First-principles data

crystal; space group; case; method; calculated energy gap including spin-orbit interaction [eV]
RuPdSb6; C2/m, No. 12; -; r2SCAN+rVV10; 0.00
ZnSn0.75Si0.25As2; I-42d, No. 122; disordered solid solution; HSE06; 0.96